Calculated properties

tetragonal FeCu2GeSe4 (space group I-42m), neutral V_Cu, Cu-rich chemical potentials / DFT-r2SCAN / E_f (unrelaxed): 0.54 eV
MgTe (space group F-43m), neutral Te vacancy, Te-rich / r2SCAN+rVV10 / E_f (unrelaxed): 4.51 eV / variation of the total magnetic moment: 0.0 μ_B
triclinic Ti2Ba5N6 (space group P-1), neutral V_Ti, 2i site at (0.45, 0.65, 0.31), Ti-rich conditions / DFT-r2SCAN / E_f (unrelaxed): 12.34 eV / variation of the total magnetic moment: 2 μ_B
monoclinic BiSbTe3 (space group P2/m), neutral V_Sb, Sb-rich chemical potentials / r2SCAN+rVV10 / E_f (unrelaxed): 1.70 eV
zirconium sulfocarbide MAX phase (space group P6_3/mmc), neutral V_S, S-rich chemical potentials / DFT-r2SCAN / E_f (unrelaxed): 4.71 eV / variation of the total magnetic moment: 0.0 μ_B
tetragonal AgHf2 (space group I4/mmm), neutral V_Hf, Hf-rich chemical potentials / DFT-r2SCAN / E_f (unrelaxed): 3.39 eV
triclinic C4H4O2N2 (space group P-1), neutral V_H, 2i site at (0.47, 0.54, 0.75), H-rich conditions / r2SCAN+rVV10 / E_f (unrelaxed): 2.79 eV / variation of the total magnetic moment: 1 μ_B
SrNi2P2 (space group I4/mmm), neutral Sr vacancy, Sr-rich / DFT-r2SCAN / E_f (unrelaxed): 3.53 eV / variation of the total magnetic moment: 0.0 μ_B
RbKS (space group Pnma), neutral Rb vacancy, Rb-rich / r2SCAN+rVV10 / E_f (unrelaxed): 3.42 eV
tetragonal Mg5TeSe4 (space group I-4m2), neutral V_Te, Te-rich chemical potentials / r2SCAN+rVV10 / E_f (unrelaxed): 4.34 eV / variation of the total magnetic moment: 0.0 μ_B
Sr3CuIrO6 (space group C2/c), neutral Cu vacancy, Cu-rich / DFT-r2SCAN / E_f (unrelaxed): 2.16 eV / variation of the total magnetic moment: 1 μ_B
tetragonal CuHf4P (space group P4/mcc), neutral V_Hf, Hf-rich chemical potentials / DFT-r2SCAN / E_f (unrelaxed): 3.58 eV / variation of the total magnetic moment: 0.0 μ_B